- monoclinic Ga2O3, (S(O) + V(O)) complex: HSE06 (remark: S_O–v_O(+6) may not be converged; the host may rearrange around S_O–v_O(+6); S_O(+4) may not be converged; the host may rearrange around S_O(+4)) Eb for Fermi level at the host's own trapped hole's level (isolated defects minus complex) -1.87 eV